cubic NbN [Fm$\bar{3}$m]
functional: AM05
conventional cell volume: 83.60 Å³
number of atoms in the cell: 8

tetragonal TbCoB [P4/nmm]
functional: r²SCAN
volume of the unit cell (Z = 2): 94.98 Å³
volume per atom: 15.83 Å³

LiIrS2 [P-3m1]
functional: GGA-PBEsol
cell volume: 62.26 Å³
number of atoms in the cell: 4

LaAsO4 [I41/a]
functional: MACE-MPA-0 (machine-learned potential)
conventional cell volume (24 atoms): 327.6 Å³

orthorhombic Ca$_4$H$_2$F$_2$Br$_3$Cl [Fmm2]
functional: r2SCAN+D3(BJ)
unit cell volume: 908.3 Å³
number of formula units Z: 4

GaAlSb2 [P3m1]
functional: WC
unit cell volume: 117.5 Å³
number of atoms in the cell: 4
volume per atom: 29.38 Å³

triclinic Cs$_2$Li$_2$SiO$_4$ [P$\bar{1}$]
functional: GGA-PBE
unit cell volume (18 atoms): 299.7 Å³

Li2RuO3 [C2/m]
functional: r²SCAN
volume of the conventional unit cell: 208.8 Å³
number of atoms in the cell: 24

tetragonal Sc$_2$Ni$_2$Sn [P4/mbm]
functional: r²SCAN
conventional cell volume: 168.2 Å³
number of atoms in the cell: 10

PbBiTcO7 [P-3]
functional: r2SCAN+rVV10
unit cell volume: 333.4 Å³
number of atoms in the cell: 20

orthorhombic Ni$_6$B$_5$ [Pnma]
functional: r²SCAN
volume of the unit cell: 356.8 Å³
number of atoms in the cell: 44

Au4ZnGa [Cmc21]
functional: r²SCAN
volume of the conventional unit cell: 418.3 Å³
number of atoms in the cell: 24

monoclinic Be$_2$SnGeBi$_2$As$_2$ [C2]
functional: SG4
unit-cell volume: 391.7 Å³
number of formula units Z: 2

rock-salt BaTe [Fm-3m]
functional: PET-OMAD-S (machine-learned potential)
unit-cell volume (8 atoms): 334.9 Å³

hexagonal Ca$_3$GaAsO$_3$ [P6$_3$/mmc]
functional: MACE-MPA-0 (machine-learned potential)
volume of the unit cell: 326.0 Å³
number of formula units Z: 2
volume per atom: 20.38 Å³

orthorhombic TaOsIr [Ama2]
functional: r²SCAN
conventional cell volume (12 atoms): 184.2 Å³

tetragonal SrAg$_2$Sn$_2$ [P4/nmm]
functional: OFR2
unit cell volume (Z = 2): 248.0 Å³
volume per atom: 24.80 Å³

trigonal FeCoNi [P3m1]
functional: EAM (force field)
volume of the unit cell (Z = 1): 33.50 Å³

monoclinic Ti$_2$NbTe$_4$ [C2/m]
functional: GGA-PBEsol
volume of the conventional unit cell: 321.7 Å³
number of atoms in the cell: 14

tetragonal MnFeNi$_2$ [P4mm]
functional: MACE-MPA-0 (machine-learned potential)
unit cell volume (Z = 1): 45.33 Å³

monoclinic Y$_2$PTe [C2/m]
functional: PET-OMAD-S (machine-learned potential)
unit cell volume: 198.5 Å³
number of formula units Z: 2
volume per atom: 24.82 Å³

trigonal Cu$_2$C$_2$N$_2$TeSe [P3m1]
functional: GGA-PBEsol
unit cell volume (16 atoms): 338.6 Å³
volume per atom: 21.16 Å³

Sc3BN4 [C2/m]
functional: GGA-PBEsol
volume of the conventional unit cell (Z = 2): 160.8 Å³

rhombohedral ScInBi$_2$O$_6$ [R3]
functional: GGA-PBE
volume of the unit cell (hexagonal axes, 30 atoms): 436.7 Å³